DFT results

DFT-r2SCAN gives monoclinic La2IrAgZn (space group P2_1/m) a ρλ product along the least favorable axis of 36.1 ×10⁻¹⁶ Ω m².
DFT-r2SCAN gives tetragonal V6MoTc2 (space group I4/mmm) a net magnetization of 0.0 μB/atom.
G₀W₀@r²SCAN gives triclinic NbBr5 (space group P-1) (structure relaxed with r2SCAN+rVV10) a calculated direct gap Eg^dir of 3.08 eV.
DFT-r2SCAN predicts that triclinic Sr3Co3N5 (space group P-1) has an elastic constant C11 of 161 GPa, an elastic constant C12 of 79.1 GPa, an elastic constant C13 of 68.0 GPa, an elastic constant C22 of 172 GPa, an elastic constant C23 of 83.1 GPa and an elastic constant C33 of 174 GPa.
r²SCAN+U+rVV10 predicts that cubic Tl6MnCl8 (space group Fm-3m) has an electric field gradient Vzz at Tl of 7.80 ×10²¹ V/m², a quadrupole asymmetry parameter for thallium of 0.43 and an electric field gradient Vzz at Mn of 0.00 ×10²¹ V/m².
DFT-r2SCAN predicts that orthorhombic AgCrSnSe3 (space group Cmcm) has a net magnetization of 0.0 μB/atom.
DFT-r2SCAN gives the (321) surface of Zr3Ru4In (space group Im-3m) a specific surface energy of 2.4 J/m2.
DFT-r2SCAN gives triclinic CuVO3F (space group P-1) a maximum phonon frequency of 1038 cm^-1, a highest Γ-point LO phonon wavenumber of 1038 cm^-1, an average phonon wavenumber of 372 cm^-1, a Debye temperature θD from the average phonon frequency of 713 K, a maximum phonon gap of 120 cm^-1 and a ZPE of 69.1 meV atom⁻¹.
DFT-r2SCAN gives tetragonal Sn2Ge (210) (space group P4_2/ncm) a specific surface energy of 0.8 J/m2.
DFT-r2SCAN gives Li2AgSb (space group F-43m) a Pugh's ratio B/G of 2.08, a longitudinal sound velocity of 3.84 km s⁻¹, a transverse elastic wave velocity vt of 2.08 km s⁻¹, a mean sound velocity vm of 2.32 km s⁻¹, a θD of 263 K and a minimum lattice thermal conductivity of 0.65 W/(m·K).
SevenNet-0 (machine-learned potential) predicts that rhombohedral Na2NiO2 (space group R-3m) has a lowest zone-center optical phonon frequency (negative if imaginary) of 110.0 cm^-1.
r²SCAN+rVV10 predicts that P-43m Cu3VS4(100) on Pmc21 AlGaN2(100) [wurtzite (11-20)] has a minimum interfacial distance of 1.88 angstrom.
TASK predicts that BeCu2GeTe4 (space group I-4) has a conduction-band effective mass of 0.22 m0.
DFT-r2SCAN predicts that triclinic La4As2O4S5 (space group P1) has a total (electronic + ionic) dielectric constant of 18.
r²SCAN+rVV10 gives monoclinic Cs6H3IBr2 (space group C2/m) an energy above the convex hull of 49 meV atom⁻¹, a cohesive energy (E_coh) of 2.43 eV per atom, a volumetric mass density of 3.73 g/cm³ and a ΔHf (incl. SOC) of -1.086 eV per atom.
DFT-r2SCAN predicts that monoclinic Nb5In2 (space group C2/m) has an average Bader volume of Nb of 18.1 Å3 and an average Bader volume of In of 21.2 Å3.